Simulation summary

- alpha-tin monoxide (P4/nmm), N_O–Vac_Sn: r2SCAN meta-GGA binding energy of the complex (positive = bound) for (N_O-Vac_Sn)[3-] formed from N_O[-] + Vac_Sn[2-] -1.09 eV
- 4H-SiC (P63mc), F on C's site next to Ge on Si's site: HSE06 hybrid DFT binding energy of the complex (positive = bound) for Fermi energy at the valence band edge 0.17 eV, binding energy of the complex (positive = bound) for Fermi energy at mid-gap 0.55 eV, binding energy of the complex (positive = bound) for Fermi energy at the conduction band edge 0.58 eV, binding energy of the complex (positive = bound) for neutral defects 0.54 eV
- quartz (silica) (P3221), S_O–H_i: PBE0 (remark: the host may rearrange around S_O–H_i(+2)) binding energy of the complex (positive = bound) for (S_O-H_i)[2+] formed from S_O[+] + H_i[+] -1.03 eV
- alpha-alumina (R-3c), Ca_Al–Ga_Al: PBE0 (remark: some electrons of Ca_Al–Ga_Al(-3) may be the host's own; some electrons of Ga_Al(-2) may be the host's own) binding energy of the complex (positive = bound) for (Ca_Al-Ga_Al)[3-] formed from Ca_Al[-] + Ga_Al[2-] -0.56 eV
- monoclinic ZrO2 (P21/c), Al on Zr's site next to Mg on Zr's site: HSE06 hybrid DFT binding energy of the complex (positive = bound) for (Al_Zr-Mg_Zr)[3-] formed from Al_Zr[-] + Mg_Zr[2-] -0.12 eV
- beta-gallium oxide, C_O–F_O: HSE06 hybrid DFT binding energy of the complex (positive = bound) for (C_O-F_O)[+] formed from C_O[0] + F_O[+] 0.12 eV, binding energy of the complex (positive = bound) for (C_O-F_O)[-] formed from C_O[2-] + F_O[+] 1.50 eV
- monoclinic hafnium oxide, N_O–Sc_Hf: HSE06 hybrid DFT (remark: N_O–Sc_Hf(+3) has rearranged away from the named sites) binding energy of the complex (positive = bound) for (N_O-Sc_Hf)[3+] formed from N_O[4+] + Sc_Hf[-] 1.46 eV
- wurtzite AlN (P63mc), B on Al's site next to Sc on Al's site: PBE0 binding energy of the complex (positive = bound) for (B_Al-Sc_Al)[+] formed from B_Al[+] + Sc_Al[0] 0.42 eV, binding energy of the complex (positive = bound) for (B_Al-Sc_Al)[0] formed from B_Al[0] + Sc_Al[0] 0.13 eV